Calculated properties

Pt$_{3}$Ba$_{2}$O$_{8}$ (space group #12); r2SCAN + SOC (remark: The undoped crystal's own electrons and holes change the coefficient by 10 μV/K or more up to 10¹⁸ per cm³ at 900 K, and the second set's often at heavier doping and lower temperature too. Those values hang on the gap, and on giving electrons and holes the same relaxation time. r2SCAN usually makes a gap too narrow. HSE06 gives these bands a gap of 2.56 eV); ratio of electrical conductivity to relaxation time along the highest-conductivity axis at 600 K without doping: 0.00011 ×10¹⁸ per Ω m s; ratio of electrical conductivity to relaxation time along the highest-conductivity axis at 900 K without doping: 0.0082 ×10¹⁸ per Ω m s; intrinsic conductivity per relaxation time σ/τ at 600 K along the second most conductive axis: 7.7e-05 ×10¹⁸ per Ω m s; intrinsic conductivity per relaxation time σ/τ at 900 K along the second most conductive axis: 0.0054 ×10¹⁸ per Ω m s; undoped electrical conductivity over relaxation time along the third principal axis at 600 K: 5.9e-05 ×10¹⁸ per Ω m s; undoped electrical conductivity over relaxation time along the third principal axis at 900 K: 0.0045 ×10¹⁸ per Ω m s